Calculated properties

r²SCAN run on Y2NiRh [P21/m] finished: ħω_p (intraband, unscreened) = 3.84 eV, minimum unscreened plasma energy over polarizations = 3.19 eV, lowest bulk plasmon energy = 9.22 eV, plasmonic quality factor −ε_1/ε_2 at 633 nm = 0.14, absorptance averaged over the solar spectrum in the opaque limit = 42 %, luminous transmittance T_lum for a 10 nm thin film = 21 %
r²SCAN run on Ti3Zn2 [I4/mmm] finished: ħω_p (intraband, unscreened) = 3.69 eV, minimum unscreened plasma energy over polarizations = 2.37 eV, lowest bulk plasmon energy = 15.49 eV, plasmonic quality factor −ε_1/ε_2 at 633 nm = 0.04, absorptance averaged over the solar spectrum in the opaque limit = 42 %, luminous transmittance T_lum for a 10 nm thin film = 23 %
r²SCAN run on Pt5AgZn6 [Cmmm] finished: ħω_p (intraband, unscreened) = 6.94 eV, minimum unscreened plasma energy over polarizations = 6.07 eV, lowest bulk plasmon energy = 15.48 eV, plasmonic quality factor −ε_1/ε_2 at 633 nm = 0.58, absorptance averaged over the solar spectrum in the opaque limit = 33 %, luminous transmittance T_lum for a 10 nm thin film = 35 %
r²SCAN run on BaNiGa [P21/c] finished: ħω_p (intraband, unscreened) = 2.24 eV, minimum unscreened plasma energy over polarizations = 1.78 eV, lowest bulk plasmon energy = 10.24 eV, absorptance averaged over the solar spectrum in the opaque limit = 48 %, luminous transmittance T_lum for a 10 nm thin film = 36 %, hyperbolic bandwidth = 0.00 eV
r²SCAN run on BaPtAg [P-6m2] finished: ħω_p (intraband, unscreened) = 3.96 eV, minimum unscreened plasma energy over polarizations = 2.47 eV, lowest bulk plasmon energy = 6.50 eV, absorptance averaged over the solar spectrum in the opaque limit = 57 %, luminous transmittance T_lum for a 10 nm thin film = 40 %, hyperbolic bandwidth = 0.13 eV
r²SCAN run on Mg8Ir2Cu [C2/m] finished: ħω_p (intraband, unscreened) = 4.73 eV, minimum unscreened plasma energy over polarizations = 4.31 eV, lowest bulk plasmon energy = 13.35 eV, plasmonic quality factor −ε_1/ε_2 at 633 nm = 0.38, absorptance averaged over the solar spectrum in the opaque limit = 33 %, luminous transmittance T_lum for a 10 nm thin film = 24 %
r²SCAN run on LaMgCuSn2 [I-4m2] finished: ħω_p (intraband, unscreened) = 3.29 eV, minimum unscreened plasma energy over polarizations = 2.88 eV, lowest bulk plasmon energy = 12.83 eV, absorptance averaged over the solar spectrum in the opaque limit = 47 %, luminous transmittance T_lum for a 10 nm thin film = 22 %, hyperbolic bandwidth = 0.00 eV
r²SCAN run on BaMg3Ga [P21/m] finished: ħω_p (intraband, unscreened) = 3.07 eV, minimum unscreened plasma energy over polarizations = 2.02 eV, lowest bulk plasmon energy = 10.22 eV, plasmonic quality factor −ε_1/ε_2 at 633 nm = 0.15, absorptance averaged over the solar spectrum in the opaque limit = 37 %, luminous transmittance T_lum for a 10 nm thin film = 19 %
r²SCAN run on Ti6SnN [R-3m] finished: ħω_p (intraband, unscreened) = 2.39 eV, minimum unscreened plasma energy over polarizations = 2.09 eV, lowest bulk plasmon energy = 16.03 eV, absorptance averaged over the solar spectrum in the opaque limit = 43 %, luminous transmittance T_lum for a 10 nm thin film = 17 %, hyperbolic bandwidth = 0.00 eV
r²SCAN run on CaAu [Cmcm] finished: ħω_p (intraband, unscreened) = 4.87 eV, minimum unscreened plasma energy over polarizations = 4.07 eV, lowest bulk plasmon energy = 8.13 eV, plasmonic quality factor −ε_1/ε_2 at 633 nm = 0.86, absorptance averaged over the solar spectrum in the opaque limit = 39 %, luminous transmittance T_lum for a 10 nm thin film = 52 %
r²SCAN run on TaAu2Zn [P4/mmm] finished: ħω_p (intraband, unscreened) = 7.23 eV, minimum unscreened plasma energy over polarizations = 5.99 eV, lowest bulk plasmon energy = 12.68 eV, plasmonic quality factor −ε_1/ε_2 at 633 nm = 0.68, absorptance averaged over the solar spectrum in the opaque limit = 33 %, luminous transmittance T_lum for a 10 nm thin film = 41 %
r²SCAN run on LaAu2Zn5 [Immm] finished: ħω_p (intraband, unscreened) = 5.62 eV, minimum unscreened plasma energy over polarizations = 4.73 eV, lowest bulk plasmon energy = 11.85 eV, plasmonic quality factor −ε_1/ε_2 at 633 nm = 0.70, absorptance averaged over the solar spectrum in the opaque limit = 29 %, luminous transmittance T_lum for a 10 nm thin film = 23 %